Calculations on the erbium gallium telluride Er3GaTe2 (Immm) with r2SCAN+rVV10, harmonic, at constant volume yield a harmonic heat capacity at 298 K by r2SCAN of 145.8 J/(mol K). With r2SCAN, harmonic, at constant volume, we obtain for the lanthanum iridium germanide La2Ir3Ge5 (Ibam) a harmonic heat capacity at 298 K by r2SCAN of 238 J/(mol K). With r2SCAN, harmonic, at constant volume, we obtain for the Ni-Rh-Al compound Ni3RhAl4 (P4/mmm) a harmonic heat capacity at 298 K by r2SCAN of 176.8 J/(mol K). With r2SCAN, harmonic, at constant volume, we obtain for hafnium nitride (HfN) (P6_3/mmc) a harmonic heat capacity at 298 K by r2SCAN of 38.8 J/(mol K). As measured, HfN (Fm-3m) has a heat capacity of 40.4 J/(mol K). With r2SCAN, harmonic, at constant volume, we obtain for the Sr-Pd-Bi compound Sr3Pd15Bi2 (P4/mmm) a harmonic heat capacity at 298 K by r2SCAN of 488 J/(mol K). With r2SCAN+rVV10, harmonic, at constant volume, we obtain for the cadmium beryllium telluride CdBe4Te5 (I-4m2) a harmonic heat capacity at 298 K by r2SCAN of 215 J/(mol K). With r2SCAN, harmonic, at constant volume, we obtain for the Hf-Ni-Pt compound Hf3NiPt2 (Cmcm) a harmonic heat capacity at 298 K by r2SCAN of 145.2 J/(mol K). With r2SCAN, harmonic, at constant volume, we obtain for Y3AlO (Pm-3m) a harmonic heat capacity at 298 K by r2SCAN of 114.0 J/(mol K). With r2SCAN, harmonic, at constant volume, we obtain for Fe2Rh3Si (P-3m1) a harmonic heat capacity at 298 K by r2SCAN of 138.0 J/(mol K). Calculations on Ti6Fe24AlSi17 (Immm) with r2SCAN, harmonic, at constant volume yield a harmonic heat capacity at 298 K by r2SCAN of 994 J/(mol K). Calculations on Ag3SiO4 (R3c) with r2SCAN, harmonic, at constant volume yield a harmonic heat capacity at 298 K by r2SCAN of 158.4 J/(mol K). With r2SCAN, harmonic, at constant volume, we obtain for the molybdenum technetium silicide MoTc4Si3 (I4/mcm) a harmonic heat capacity at 298 K by r2SCAN of 176.8 J/(mol K). Calculations on the Pr-Cu-Zn compound PrCuZn (Pnma) with r2SCAN, harmonic, at constant volume yield a harmonic heat capacity at 298 K by r2SCAN of 72.9 J/(mol K). With r2SCAN, harmonic, at constant volume, we obtain for LiBe4H5(BH4)4 (P-4) a harmonic heat capacity at 298 K by r2SCAN of 285 J/(mol K). With r2SCAN, harmonic, at constant volume, we obtain for the Ca-Ni compound CaNi5 (P6/mmm) a harmonic heat capacity at 298 K by r2SCAN of 139.2 J/(mol K). Calculations on the niobium nickel silicide NbNiSi2 (P4/nmm) with r2SCAN, harmonic, at constant volume yield a harmonic heat capacity at 298 K by r2SCAN of 86.0 J/(mol K). With r2SCAN, harmonic, at constant volume, we obtain for dolomite-type MgSn(BO3)2 a harmonic heat capacity at 298 K by r2SCAN of 152 J/(mol K). Calculations on NiBe3 (Pm-3m) (element: Ni) with r2SCAN, harmonic, at constant volume yield a harmonic heat capacity at 298 K by r2SCAN of 71.6 J/(mol K). With r2SCAN, harmonic, at constant volume, we obtain for the lanthanum titanium niobium nitride LaTi3NbN5 (Pmmn) a harmonic heat capacity at 298 K by r2SCAN of 194 J/(mol K). With r2SCAN, harmonic, at constant volume, we obtain for CsBaSr2Mg7Al9N16 (P1) a harmonic heat capacity at 298 K by r2SCAN of 637 J/(mol K). Calculations on the barium tin iridium oxide BaSnIr2O6 (C2/m) with r2SCAN, harmonic, at constant volume yield a harmonic heat capacity at 298 K by r2SCAN of 191 J/(mol K). Calculations on strontium fluoride (SrF2) (Pnma) with r2SCAN, harmonic, at constant volume yield a harmonic heat capacity at 298 K by r2SCAN of 67.8 J/(mol K). As measured, SrF2 (Fm-3m) has a heat capacity of 69.9 J/(mol K) (295 K). Calculations on the lanthanum tin oxide LaSnO (P4/nmm) with r2SCAN, harmonic, at constant volume yield a harmonic heat capacity at 298 K by r2SCAN of 67.8 J/(mol K). With r2SCAN, harmonic, at constant volume, we obtain for the lanthanum nickel germanide LaNi2Ge2 (I4/mmm) a harmonic heat capacity at 298 K by r2SCAN of 118.5 J/(mol K).